Simulation summary

Within MS1, monoclinic In₂AlBi₃ (space group Cm, No. 8) is found to have a density of states N(E) averaged over approximately EF ± 0.2 eV of 0.404 states/eV per atom. monoclinic FeNi₄Cu₂ (space group C2/m, No. 12) was studied in r2SCAN, where its 3d-projected local density of states at the Fermi level per eV per iron atom equals 0.68, its 3d-projected local density of states at the Fermi level per eV per nickel atom equals 1.00 and its 3d-projected local density of states at the Fermi level per eV per copper atom equals 0.21. monoclinic Sc₅Co (space group C2/m, No. 12) was studied in r2SCAN+DMFT at 600 K with a fixed double counting, where its relative DMFT spectral weight of the magnetic ions at the poorer gap edge (taken as 0 for no gap or a gap set by a wide band) equals 0.00 %. Nitrogen replacing oxygen (N_{O}) in rhombohedral Sr₆CaZr(BO₃)₆ (space group R-3, No. 148) (18f site at (0.04, 0.16, 0.38)) was studied in r2SCAN with HSE06 band edges, where its unpaired-spin count for q = +1 equals 0.00, its unpaired-spin count for q = 0 equals 1 and its unpaired-spin count for q = -1 equals 0.00.